Simulation summary

Formula, Symmetry, Functional, Result
ordered In0.25Ga0.75As, Amm2, PET-OMat-S (machine-learned potential), unit cell volume 404.6 Å³; number of atoms in the cell 16; volume per atom 25.29 Å³
AlB2-type yttrium diboride, P6/mmm, DFT (r2SCAN), unit cell volume 36.45 Å³; number of atoms in the cell 3
BaMn3Fe4O12, C2/m, PBE+U, volume of the unit cell 438.8 Å³; number of formula units Z 2
Y2MgSe4, Fd-3m, DFT (r2SCAN), unit cell volume (56 atoms) 1575 Å³
ordered Zr0.5Ti0.5O2, P21/m, DFT (r2SCAN), volume of the unit cell 225.3 Å³; number of atoms in the cell 12
NbNi, Pmma, DFT (r2SCAN), unit cell volume (Z = 2) 56.14 Å³; volume per atom 14.04 Å³
Ni2Se3, R-3c, r²SCAN+rVV10, "unit cell volume (hexagonal axes, Z = 6) 512.3 Å³; volume per atom 17.08 Å³"
Y15ScMo16O48, Cm, r²SCAN+U, conventional cell volume (Z = 2) 1971 Å³